DFT results

Crystal & Symmetry & Functional & Result \\
\hline
rhombohedral In$_{3}$AlP$_{4}$ & R3m, no. 160 & GFN1-xTB (tight binding) & cell volume (hexagonal axes) 602.8 Å³; number of atoms in the cell 24 \\
rhombohedral Ge$_{2}$SeTe & R$\bar{3}$m, no. 166 & DFT-PBE & unit cell volume (hexagonal axes) 298.3 Å³; number of formula units Z 3; volume per atom 24.86 Å³ \\